Calculated properties

* La₃Pt₃Ge (lanthanum platinum germanide) (C2/m): r²SCAN unit cell volume 672.0 Å³, number of atoms in the cell 28, volume per atom 24.00 Å³
* As1 Ca4 P2 (I-42d): r²SCAN volume of the conventional unit cell 677.0 Å³, number of formula units Z 4
* Bi₂Sn₃S₆ (bismuth tin sulfide) (C2/m): r2SCAN+rVV10 unit cell volume (Z = 4) 1120 Å³
* Sr5GeAs2 (P21/c): r²SCAN cell volume V 1060 Å³, number of atoms in the cell 32
* LiBaP (lithium barium phosphide) (P-62m): GGA-PBEsol volume of the unit cell 223.4 Å³, number of formula units Z 3
* Na₂MgCl₄ (sodium magnesium chloride) (Cmmm): r2SCAN+D3(BJ) volume of the conventional unit cell 325.9 Å³, number of formula units Z 2, volume per atom 23.28 Å³
* K₄CrO₄ (potassium chromium oxide) (P-1): r2SCAN+U unit cell volume (Z = 2) 329.9 Å³
* ordered Hf₀.₄Zr₀.₆O₂ (I4/mmm): MACE-MPA-0 (machine-learned potential) unit cell volume 336.5 Å³, number of atoms in the cell 30, volume per atom 11.22 Å³
* Hf₂Zr₂Tl₃B₃ (hafnium zirconium thallium boride) (P3m1): r²SCAN unit cell volume (Z = 1) 178.1 Å³, volume per atom 17.81 Å³
* ordered AlAs₀.₅P₀.₅ (P-4m2): GFN1-xTB (tight binding) conventional cell volume (8 atoms) 172.0 Å³
* Bi₂FeAlO₆ (bismuth iron aluminum oxide) (P4/mmm): r²SCAN unit-cell volume 112.5 Å³, number of atoms in the cell 10
* Cs2CuBrCl6 (I4/mmm): PET-OMAD-S (machine-learned potential) unit cell volume (Z = 2) 587.3 Å³, volume per atom 29.36 Å³